With r²SCAN, we obtain for Ru₂MgSr₃O₉ in P-3m1 a me* in the ab plane of 1.9 m₀ and a me* along c of 5.2 m₀. Calculations on PrPmO2S in P3m1 with r²SCAN yield a me* in the ab plane of 0.61 m₀ and a me* along c of 0.84 m₀. With r2SCAN+rVV10, we obtain for CrGeS₃ in P2₁/m an effective mass of electrons along the crystallographic b axis of 1.8 m₀, an effective electron mass at 6° to the a* axis of 2.9 m₀ and a me* at 6° from c of 11 m₀. Calculations on EuSbO2I in Cmcm with r²SCAN yield a me* along c of 0.44 m₀, an a-axis electron effective mass of 0.54 m₀ and an effective mass of electrons along the crystallographic b axis of 1.5 m₀.